At the DFT (r2SCAN) level, Zn₃Ga₂Al [#194] shows a formation energy relative to the convex hull of 95 meV atom⁻¹, an E_coh per atom of 2.19 eV atom⁻¹, a N(E_F) of 0.33 per eV per atom, an unrenormalized Sommerfeld coefficient γ_0 of 4.62 mJ/(mol K²) and a volumetric mass density of 6.37 g/cm3.
At the DFT (r2SCAN) level, Ta₃In [#123] shows a formation energy relative to the convex hull of 6 meV atom⁻¹, an E_coh per atom of 6.57 eV atom⁻¹, a N(E_F) of 0.49 per eV per atom, an unrenormalized Sommerfeld coefficient γ_0 of 4.64 mJ/(mol K²), a volumetric mass density of 14.6 g/cm3 and a formation energy per atom including spin-orbit coupling of -0.008 eV atom⁻¹.
According to DFT (r2SCAN), GdMn₁₂ [#44] has a formation energy relative to the convex hull of 19 meV atom⁻¹, an E_coh per atom of 3.30 eV atom⁻¹, a N(E_F) of 0.42 per eV per atom, an unrenormalized Sommerfeld coefficient γ_0 of 12.7 mJ/(mol K²) and a volumetric mass density of 6.49 g/cm3.
At the DFT (r2SCAN) level, Sc5RhGa4 [P4/mmm] shows a formation energy relative to the convex hull of 36 meV atom⁻¹, an E_coh per atom of 4.42 eV atom⁻¹, a N(E_F) of 0.46 per eV per atom, an unrenormalized Sommerfeld coefficient γ_0 of 10.9 mJ/(mol K²) and a volumetric mass density of 5.52 g/cm3.
At the DFT (r2SCAN) level, ScPd₆Zn₅ [#65] shows a formation energy relative to the convex hull of 6 meV atom⁻¹, an E_coh per atom of 3.66 eV atom⁻¹, a N(E_F) of 0.28 per eV per atom, an unrenormalized Sommerfeld coefficient γ_0 of 8.0 mJ/(mol K²) and a volumetric mass density of 9.65 g/cm3.
At the DFT (r2SCAN) level, Ca₂AuSn [#38] shows a formation energy relative to the convex hull of 59 meV atom⁻¹, an E_coh per atom of 3.46 eV atom⁻¹, a N(E_F) of 0.35 per eV per atom, an unrenormalized Sommerfeld coefficient γ_0 of 3.28 mJ/(mol K²), a volumetric mass density of 6.07 g/cm3 and a formation energy per atom including spin-orbit coupling of -0.751 eV atom⁻¹.
At the DFT (r2SCAN) level, Ca₁₉In₈N₇ [#225] shows a formation energy relative to the convex hull of 0.0 meV atom⁻¹, an E_coh per atom of 3.56 eV atom⁻¹, a N(E_F) of 0.16 per eV per atom, an unrenormalized Sommerfeld coefficient γ_0 of 12.6 mJ/(mol K²) and a volumetric mass density of 3.74 g/cm3.
According to DFT (r2SCAN), CeRu2B2 [Fddd] has a formation energy relative to the convex hull of 0.0 meV atom⁻¹, an E_coh per atom of 6.39 eV atom⁻¹, a N(E_F) of 0.83 per eV per atom, an unrenormalized Sommerfeld coefficient γ_0 of 9.75 mJ/(mol K²) and a volumetric mass density of 8.23 g/cm3.
According to DFT (r2SCAN), MgZrPd₂Zn₂ [#164] has a formation energy relative to the convex hull of 97 meV atom⁻¹, an E_coh per atom of 3.58 eV atom⁻¹, a N(E_F) of 0.65 per eV per atom, an unrenormalized Sommerfeld coefficient γ_0 of 9.24 mJ/(mol K²) and a volumetric mass density of 7.67 g/cm3.
According to DFT (r2SCAN), Mn2SnS4 [Fd-3m] has a formation energy relative to the convex hull of 51 meV atom⁻¹, an E_coh per atom of 3.88 eV atom⁻¹, a N(E_F) of 0.04 per eV per atom, an unrenormalized Sommerfeld coefficient γ_0 of 0.70 mJ/(mol K²), a volumetric mass density of 4.02 g/cm3 and a formation energy per atom including spin-orbit coupling of -0.798 eV atom⁻¹. When Mn2SnS4 (tetragonal) is measured, the density is 4.15 g/cm³ (calculated from X-ray cell).
According to DFT (r2SCAN), MgRh2 [Cm] has a formation energy relative to the convex hull of 79 meV atom⁻¹, an E_coh per atom of 4.45 eV atom⁻¹, a N(E_F) of 0.81 per eV per atom, an unrenormalized Sommerfeld coefficient γ_0 of 5.73 mJ/(mol K²) and a volumetric mass density of 8.80 g/cm3.
According to DFT (r2SCAN), MgNbZnIn [#47] has a formation energy relative to the convex hull of 71 meV atom⁻¹, an E_coh per atom of 3.10 eV atom⁻¹, a N(E_F) of 0.30 per eV per atom, an unrenormalized Sommerfeld coefficient γ_0 of 2.80 mJ/(mol K²) and a volumetric mass density of 6.88 g/cm3.
According to DFT (r2SCAN), ErAu₄ [#87] (remark: 4f levels left out) has a formation energy relative to the convex hull of 0.0 meV atom⁻¹, a N(E_F) of 0.28 per eV per atom, an unrenormalized Sommerfeld coefficient γ_0 of 3.30 mJ/(mol K²), a volumetric mass density of 16.92 g/cm3 and a formation energy per atom including spin-orbit coupling of -0.650 eV atom⁻¹.
At the DFT (r2SCAN) level, PdCu₃ [#139] shows a formation energy relative to the convex hull of 12 meV atom⁻¹, an E_coh per atom of 4.04 eV atom⁻¹, a N(E_F) of 0.31 per eV per atom, an unrenormalized Sommerfeld coefficient γ_0 of 2.92 mJ/(mol K²) and a volumetric mass density of 9.95 g/cm3. Measurements on PdCu3 (Fm-3m) find a Sommerfeld coefficient of 3.08 mJ/(mol K²) (disordered).
At the DFT (r2SCAN) level, Y3Pd4Sn [Pm] shows a formation energy relative to the convex hull of 86 meV atom⁻¹, an E_coh per atom of 4.87 eV atom⁻¹, a N(E_F) of 0.52 per eV per atom, an unrenormalized Sommerfeld coefficient γ_0 of 9.92 mJ/(mol K²), a volumetric mass density of 7.97 g/cm3 and a formation energy per atom including spin-orbit coupling of -0.863 eV atom⁻¹.
According to DFT (r2SCAN), Pd9Al2Sn [P4/mmm] has a formation energy relative to the convex hull of 40 meV atom⁻¹, an E_coh per atom of 4.51 eV atom⁻¹, a N(E_F) of 0.71 per eV per atom, an unrenormalized Sommerfeld coefficient γ_0 of 20.2 mJ/(mol K²), a volumetric mass density of 10.41 g/cm3 and a formation energy per atom including spin-orbit coupling of -0.558 eV atom⁻¹.